DFT results

Compound & Symmetry & Functional & Result & observed \\
\hline
Mn$_2$Sc$_2$O$_7$ & Fd-3m & r2SCAN+U & maximum phonon frequency 817 cm⁻¹; arithmetic mean of the phonon frequencies 401 cm⁻¹; Debye temperature from the first moment of the phonon density of states 769 K; widest gap in the phonon density of states 24 cm⁻¹; ZPE 74.6 meV per atom; specific isochoric heat capacity c$_v$ at T = 298 K 0.638 J/g·K & - \\
MgSiO$_3$ post-perovskite & Cmcm & r2SCAN & maximum phonon frequency 948 cm⁻¹; highest zone-centre LO frequency 948 cm⁻¹; arithmetic mean of the phonon frequencies 489 cm⁻¹; Debye temperature from the first moment of the phonon density of states 938 K; widest gap in the phonon density of states 0 cm⁻¹; ZPE 90.9 meV per atom & MgSiO3 (enstatite, Pbca): Debye temperature = 731 K (298 K, from elastic constants, from room-temperature elastic moduli) \\